Calculated properties

DFT-r2SCAN run on orthorhombic Li₃N₂ (space group Immm) finished: conventional cell volume (10 atoms) = 81.10 Å³
HSE12s+SOC run on monoclinic ZnAl₃ (space group C2/m) finished: cell volume V = 129.5 Å³, number of atoms in the cell = 8
DFT-PBEsol run on tetragonal Ta₂Au (space group I4/mmm) finished: cell volume V = 103.2 Å³, number of formula units Z = 2
DFT (LDA) run on FeSi (space group Pm-3m) finished: unit cell volume (Z = 1) = 20.08 Å³, volume per atom = 10.04 Å³
DFT-r2SCAN run on hexagonal Ti₅Si₃C (space group P6₃/mcm) finished: unit cell volume (Z = 2) = 247.9 Å³
DFT-r2SCAN run on Sm4PdO7 (space group P-1) finished: volume of the conventional unit cell = 345.4 Å³, number of formula units Z = 2
HISS run on rhombohedral MgPb₄Se₂Te₃ (space group R3m) finished: unit-cell volume (hexagonal axes) = 1208 Å³, number of atoms in the cell = 30
MACE-MPA-0+D3(BJ) (machine-learned potential) run on orthorhombic PTaO₄ (space group Amm2) finished: volume of the unit cell (Z = 2) = 199.8 Å³